First-principles data

Task: estimate the r2SCAN result for titanium manganese silicide (Ti₂MnSi₃) (P6₃/mmc, hexagonal).
Answer: stiffness coefficient c11 303 GPa, stiffness coefficient c12 106 GPa, stiffness coefficient c13 87.4 GPa, stiffness coefficient c33 342 GPa and stiffness coefficient c44 124 GPa

Task: estimate the r2SCAN shifted to the HSE06 gap result for Zr₂Pd₂AlBi intermetallic (I-42d, tetragonal).
Answer: calculated onset energy in excess of the band gap E_g 0.21 eV, direct-transition absorption onset at α = 10 × 10⁴ cm⁻¹ 1.41 eV, absorption coefficient at 589 nm from direct transitions 48 per μm and ideal solar cell efficiency for a 0.5 μm thick absorber with direct absorption only 19.6 %

Task: estimate the HSE06 result for Li5Cr2O8 (P-1).
Answer: calculated VBM–CBM gap 0.3 eV

Task: estimate the r2SCAN result for RbB₃N₂H₁₂ (P2₁/c, monoclinic).
Answer: minimum N–H interatomic distance 1.02 Å, minimum B–H interatomic distance 1.22 Å and minimum Rb–H interatomic distance 2.82 Å

Task: estimate the r2SCAN+rVV10 result for thulium magnesium indium bromide (TmMgInBr₆) (P-31c, trigonal) (remark: 4f levels left out).
Answer: convex hull distance ΔE_hull 28 meV atom⁻¹ and D_calc 4.41 g cm⁻³

Task: estimate the r2SCAN result for CaIrIn₅ intermetallic (P4/mmm, tetragonal).
Answer: E_form -0.4 eV atom⁻¹

Q: What does r2SCAN give for Mg₄TeSe₃ (Pmn2₁, orthorhombic)?
A: The D_calc is 3.42 g cm⁻³, the energy above the convex hull of competing phases is 8 meV atom⁻¹ and the cohesive energy is 3.45 eV atom⁻¹.

Q: What does r2SCAN+U give for Ca2NiIrO6 (P21/c)?
A: The total magnetic moment per atom is 0.0 μB per atom.

Task: estimate the r2SCAN result for ZnHf(SO₄)₃ (R3c, rhombohedral).
Answer: magnitude of e²qQ/h at the Hf site 170 MHz, highest NQR transition frequency for Hf 36.3 MHz, electric field gradient V_zz at S -3.85 ×10²¹ V/m², quadrupole asymmetry parameter for sulfur 0.34, magnitude of e²qQ/h at the S site 6.46 MHz and highest NQR transition frequency for S 3.29 MHz

Q: What does SCAN0 give for Ga₂Ge₂O₇ (C2/m, monoclinic) (in the Sc₂Ge₂O₇ lattice)?
A: The calculated VBM–CBM gap is 4.5 eV.

Q: What does PBEsol give for Hf3Zr2N4 (C2/m)?
A: The E_form is -1.7 eV atom⁻¹.

Task: estimate the r2SCAN result for BaAsTeO6 (P312).
Answer: net μ_spin (SOC) 0.62 μB per formula unit

Q: What does r2SCAN+rVV10 give for CsLi2AcBi2 (P-3m1)?
A: The mean net atomic charge of Cs from Bader analysis is 0.67 e, the mean net atomic charge of Li from Bader analysis is 0.86 e, the mean net atomic charge of Ac from Bader analysis is 1.68 e and the mean net atomic charge of Bi from Bader analysis is -2.03 e.

Q: What does r2SCAN with HSE06 band edges give for the V(Bi) defect in barium bismuth oxide (Ba₂BiO₄) (P1, triclinic) (Wyckoff 1a (0.67, 0.66, 0.35), at the chemical potential limit that most favors the defect) (remark: further charges may be stable)?
A: The formation energy (charge -3, Fermi level at VBM) is 1.75 eV.

Q: What does r2SCAN give for Y₂Pd₂In intermetallic (Cmmm, orthorhombic)?
A: The unscreened Drude plasma frequency ħω_p is 4.35 eV, the lowest of the three principal unscreened plasma energies is 2.88 eV, the energy of the lowest-lying plasmon is 11.97 eV, the plasmonic FOM (−Re ε/Im ε) at 633 nm is 0.35, the percentage of solar radiation absorbed by an opaque slab is 43 % and the luminous transmittance of a 10 nm thick film is 37 %.

Q: What does r2SCAN+rVV10 shifted to the HSE06 gap give for vacancy-ordered double perovskite (NH₄)₂TeBr₆?
A: The absorption coefficient at 589 nm from direct transitions is 0.00 per μm and the ideal solar cell efficiency for a 0.5 μm thick absorber with direct absorption only is 7.6 %.